Computed values

EuThGe₂O₇ (#5)
functional: r2SCAN
mean Bader basin volume (Eu): 19.5 Å³
mean Bader basin volume (Th): 19.1 Å³
mean Bader basin volume (Ge): 8.1 Å³
mean Bader basin volume (O): 16.7 Å³

Ca₃Zn₉Si₂ (#71)
functional: r2SCAN
volume: 17.9 Å³ per atom